| formula | space group | case | theory | result |
|---|---|---|---|---|
| Rb$_{4}$U$_{3}$O$_{8}$(AsO$_{4}$)$_{2}$ | P2$_{1}$/m | - | r2SCAN | shortest As–O distance 1.65 Å; shortest U–O distance 1.82 Å; shortest Rb–O distance 2.78 Å |
| Y$_{4}$NSe$_{2}$S | P2/m | - | r2SCAN | ε$_{2}$^inter(3 eV) 3.3; ε$_{2}$^inter(5 eV) 6.2 |
| CoNi$_{2}$As$_{4}$ | C2/m | - | r2SCAN | ε$_{2}$^inter(3 eV) 19; ε$_{2}$^inter(5 eV) 8.9 |
| MgFePd$_{2}$ | P4/mmm | - | r2SCAN | shortest Fe–Pd distance 2.62 Å; shortest Mg–Pd distance 2.77 Å |
| CaMgY2 | P4/mmm | (110) surface, 7.9 Å film | r²SCAN+SOC | surface energy per unit area 0.85 J m-2 |
| CsMn2P2 | I4/mmm | - | r2SCAN | shortest Mn–P distance 2.38 Å; shortest Cs–P distance 3.77 Å |
| YNiNbO$_{5}$ | C2/m | - | r²SCAN+U | enthalpy of formation -2.92 eV/atom |
| K$_{2}$CmCl$_{5}$ | Pnma | - | r²SCAN+rVV10 | hull distance 0.0 meV/atom; E$_{coh}$ 4.09 eV/atom; calculated density 3.93 g/cm3; total moment μ$_{tot}$ 0.00 μB per formula unit; formation energy with SOC -2.507 eV/atom |